Calculated properties

We ran r²SCAN on VCoNiRh in Pmmm (remark: metallic, and in good metals electrons carry most of the heat) and found that its Pugh's ratio B/G is 1.72, its longitudinal speed of sound is 6.37 km/s, its speed of sound (transverse waves) is 3.64 km/s, its Debye velocity is 4.05 km/s, its Debye temp. is 527 K and its theoretical minimum κ_L is 1.5 W/m-K.
When Hf3Co2Zn3 in P-62m is calculated with r²SCAN (remark: metallic, and in good metals electrons carry most of the heat), the Pugh's ratio B/G is 2.86, the longitudinal speed of sound is 4.13 km/s, the speed of sound (transverse waves) is 2.02 km/s, the Debye velocity is 2.27 km/s, the Debye temp. is 267 K and the theoretical minimum κ_L is 0.71 W/m-K.
When Zr3RhN in Cmcm is calculated with r²SCAN (remark: metallic, and in good metals electrons carry most of the heat), the Pugh's ratio B/G is 2.25, the longitudinal speed of sound is 5.95 km/s, the speed of sound (transverse waves) is 3.14 km/s, the Debye velocity is 3.52 km/s, the Debye temp. is 408 K and the theoretical minimum κ_L is 1.0 W/m-K.
We ran r²SCAN on Ba2PdCu3Ge4 in P-4m2 (remark: metallic, and in good metals electrons carry most of the heat) and found that its Pugh's ratio B/G is 1.95, its longitudinal speed of sound is 3.86 km/s, its speed of sound (transverse waves) is 2.13 km/s, its Debye velocity is 2.37 km/s, its Debye temp. is 259 K and its theoretical minimum κ_L is 0.61 W/m-K.
We ran r2SCAN+U on Er2V2O7 in Fd-3m and found that its Pugh's ratio B/G is 2.12, its longitudinal speed of sound is 6.93 km/s, its speed of sound (transverse waves) is 3.73 km/s, its Debye velocity is 4.16 km/s, its Debye temp. is 554 K and its theoretical minimum κ_L is 1.6 W/m-K.
When CsH3P2O7·H2O in P-1 is calculated with r²SCAN, the Pugh's ratio B/G is 2.08, the longitudinal speed of sound is 3.45 km/s, the speed of sound (transverse waves) is 1.87 km/s, the Debye velocity is 2.08 km/s, the Debye temp. is 269 K and the theoretical minimum κ_L is 0.75 W/m-K.
When Hf3CoSi3 in C2/m is calculated with r²SCAN (remark: metallic, and in good metals electrons carry most of the heat), the Pugh's ratio B/G is 1.59, the longitudinal speed of sound is 5.53 km/s, the speed of sound (transverse waves) is 3.24 km/s, the Debye velocity is 3.59 km/s, the Debye temp. is 425 K and the theoretical minimum κ_L is 1.1 W/m-K.
We ran r2SCAN+U on V2SiO4 in Fd-3m and found that its Pugh's ratio B/G is 1.87, its longitudinal speed of sound is 8.71 km/s, its speed of sound (transverse waves) is 4.87 km/s, its Debye velocity is 5.42 km/s, its Debye temp. is 749 K and its theoretical minimum κ_L is 2.2 W/m-K.